Simulation summary

Crystal & Space group & Case & Functional & Remark & Result & measured \\
\hline
monoclinic hafnium molybdate & #15 & Mo_Hf & HSE & - & transition level above valence band (+2/+1) 2.12 eV; transition level below conduction band (+2/+1) 2.26 eV; transition level above valence band (+1/0) 2.83 eV; transition level below conduction band (+1/0) 1.55 eV & - \\
amorphous La0.6Ti0.25Zr0.1Ta0.05O1.725 & - & - & r²SCAN+rVV10 & a learned potential made the glass & harmonic heat capacity (100 K) 0.179 J/(g K); harmonic heat capacity (150 K) 0.258 J/(g K); harmonic heat capacity (200 K) 0.316 J/(g K); harmonic heat capacity (250 K) 0.356 J/(g K); harmonic heat capacity (300 K) 0.384 J/(g K); harmonic heat capacity (400 K) 0.420 J/(g K) & - \\
silver aluminum sulfide & #166 & - & r²SCAN & - & mean on site force constant (Ag) 85 N/m; mean on site force constant (Al) 149 N/m; mean on site force constant (S) 168 N/m & - \\
CaLaNi10 & Pmmm & - & r²SCAN & - & field gradient Vzz (Ca) 2.49 ×10²¹ V/m²; field gradient's asymmetry (Ca) 0.00; quadrupole coupling size (Ca) 2.46 MHz; highest NQR line (Ca) 0.527 MHz; field gradient Vzz (La) 6.46 ×10²¹ V/m²; field gradient's asymmetry (La) 0.07 & - \\
Sc2WRu3 & #164 & - & r²SCAN & - & plasma frequency 3.95 eV; rms Fermi velocity 6.57 ×10⁵ m/s; resistivity times mean free path 21.0 ×10⁻¹⁶ Ω m²; lowest plasma frequency 3.87 eV; highest plasma frequency 4.11 eV; resistivity times mean free path along best axis 19.7 ×10⁻¹⁶ Ω m² & - \\
α-gallium oxide & - & - & HSEsol & - & calculated widest gap near the Fermi level 4.549 eV; calculated gap between filled and empty levels 4.549 eV & band gap = 5.1 eV (α, corundum) \\
CaLaCrSnO6 & #7 & - & r²SCAN+U & - & net magnetic moment 0.3 μB per atom & - \\
FeNbTe2 & Pmna & double counting: fixed, bands: r2scan, kelvin: 600 & r²SCAN+DMFT at 600 K with a fixed double counting, paramagnetic & - & paramagnet's gap by DMFT 0.0 eV; paramagnet's largest lasting local moment along one axis by DMFT 1.34 μB; largest instantaneous local moment along one axis by DMFT 2.12 μB & - \\
MgNiAl3 & #62 & - & r²SCAN & - & mean Bader basin volume (Mg) 7.2 Å³; mean Bader basin volume (Ni) 31.0 Å³; mean Bader basin volume (Al) 14.3 Å³ & - \\
Sr2O(CN2) & #166 & V_Sr, growth conditions most conducive to defect formation & r²SCAN with HSE06 band edges & - & formation energy with Fermi level in mid gap 2.90 eV & - \\
AgH2Cl4 & P-1 & - & r²SCAN+rVV10 & - & mean spins with what they induce (Ag) 1 μB & - \\
CuZnOS & P3m1 & (11-20) surface, 5.0 Å film & GGA-PBEsol & - & surface energy 0.7 J/m² & - \\